Calculated properties

Calculations on IrSi2 (space group Fm-3m) with vdW-DF2 yield a volume of the unit cell of 202.7 Å³ and a number of atoms in the cell of 12.
Calculations on BaZnAsF (space group P4/nmm) with DFT-r2SCAN yield a volume of the unit cell (8 atoms) of 171.4 Å³.
Calculations on BaZrO3 (space group R-3c) with DFT (LDA) yield a volume of the unit cell (hexagonal axes) of 427.7 Å³ and a number of atoms in the cell of 30.
Calculations on Co3Si (space group Cmcm) with DFT-HSE06 (remark: doubtful: it relaxed to a cell whose proportions differ from the given one's by over 8%) yield a volume of the unit cell of 185.7 Å³, a number of formula units Z of 4 and a volume per atom of 11.60 Å³.
With r2SCAN+rVV10, we obtain for KEuPSe4 (space group Pnma) a volume of the unit cell (Z = 4) of 803.3 Å³ and a volume per atom of 28.69 Å³.
With SCAN, we obtain for In2AlAs3 (space group I-4m2) a volume of the unit cell (12 atoms) of 314.7 Å³.
With r2SCANh, we obtain for CuPt2S4 (space group P2/m) a volume of the unit cell of 249.9 Å³, a number of formula units Z of 2 and a volume per atom of 17.85 Å³.
Calculations on HfPdSi (space group Pnma) with DFT-r2SCAN yield a volume of the unit cell of 192.3 Å³ and a number of atoms in the cell of 12.